First-principles data

At the DFT-PBEsol level, Ca₄AsP₁₁ (No. 1) shows a lowest optical phonon at the zone centre (negative if imaginary) of 56.25 cm⁻¹.
According to DFT-PBEsol, GaAl5PAs5 (P3m1) (+2.4% biaxial strain in the (0001) plane) has a lowest optical phonon at the zone centre (negative if imaginary) of 42.15 cm⁻¹.
According to DFT-PBEsol, Sm2ZnAl (P4/mmm) has a lowest optical phonon at the zone centre (negative if imaginary) of 83.29 cm⁻¹.
At the DFT-HSE06 level, ZrPd₃ (No. 221) (at the lattice parameters of TiPd₃) shows a lowest optical phonon at the zone centre (negative if imaginary) of 159.8 cm⁻¹.
At the DFT-r2SCAN level, ZnHg₂S₃ (No. 9) shows a lowest optical phonon at the zone centre (negative if imaginary) of 23.88 cm⁻¹.
According to DFT-PBEsol, Al2RuPd (Fm-3m) (on the lattice of Hf2RuPd) has a lowest optical phonon at the zone centre (negative if imaginary) of 83.95 cm⁻¹.
At the EAM (force field) level, Co₄Ti₃Ni (No. 229) shows a lowest optical phonon at the zone centre (negative if imaginary) of -60.38 cm⁻¹.
At the DFT-r2SCAN level, ScBiO₄ (No. 13) shows a lowest optical phonon at the zone centre (negative if imaginary) of 116.7 cm⁻¹, a mean lattice thermal conductivity at 300 K of 11.56 W/(m K) and a mean lattice thermal conductivity at 300 K with a single isotope of each element of 11.57 W/(m K).
According to DFT-PBEsol, CaZn₂Al₂ (No. 123) has a lowest optical phonon at the zone centre (negative if imaginary) of 131.4 cm⁻¹, a resistivity from phonons at 300 K (in the basal plane) of 7.756 μΩ cm, a resistivity from phonons at 300 K (along c) of 11.66 μΩ cm, an electron-phonon coupling constant λ of 0.298 and an electrons' mean free path at 300 K of 15.70 nm.
At the DFT-PBEsol level, Ba3Sc4O9 (R-3) (remark: doubtful: the cell's symmetry or starting geometry may have kept it from a lower structure) shows a lowest optical phonon at the zone centre (negative if imaginary) of -62.79 cm⁻¹ and a mean electronic relative permittivity of 4.767.
At the DFT-HSE06 level, Cu₂ZnSiS₂Se₂ (No. 42) (-2% isotropic strain within the (001) plane) shows a lowest optical phonon at the zone centre (negative if imaginary) of 71.83 cm⁻¹.
At the PET-OMat-S (machine-learned potential) level, SnCdSe₂ (No. 115) shows a lowest optical phonon at the zone centre (negative if imaginary) of -42.54 cm⁻¹.
According to DFT-r2SCAN, YSc2InN4 (Cmmm) (+0.5% biaxial strain in the (001) plane) has a lowest optical phonon at the zone centre (negative if imaginary) of 121.8 cm⁻¹.
At the DFT-r2SCAN level, Na₂SiSeO₆ (No. 146) (at the lattice parameters of Na₂SiTeO₆) shows a lowest optical phonon at the zone centre (negative if imaginary) of 184.6 cm⁻¹, a mean electronic relative permittivity of 3.190, a long-wavelength refractive index (mean over directions) of 1.786 and a birefringence (extraordinary less ordinary index) of -0.260.
According to HISS, MgVO₃ (No. 63) (-3% [001] uniaxial strain) has a lowest optical phonon at the zone centre (negative if imaginary) of 106.2 cm⁻¹.
According to DFT-r2SCAN, ZrCoNiSi₂ (No. 119) (+2% uniaxial deformation along [001], cell otherwise fixed) has a lowest optical phonon at the zone centre (negative if imaginary) of 157.4 cm⁻¹.